Computed values

Co7 Mo1 (P-6m2, #187) / MS-B86bl (remark: doubtful) / conventional cell volume 87.55 Å³ / number of atoms in the cell 8 / volume per atom 10.94 Å³
Cu2 Ga1 S4 Y1 (I-4, #82) / WC / cell volume V 329.6 Å³ / number of formula units Z 2 / volume per atom 20.60 Å³
Cd1 Se2 Zn1 (P-4m2, #115) / SevenNet-l3i5 (machine-learned potential) / conventional cell volume 106.7 Å³ / number of formula units Z 1
Br4 F2 K2 Mo1 (Fmmm, #69) / r2SCAN+U+rVV10 / unit-cell volume (36 atoms) 949.7 Å³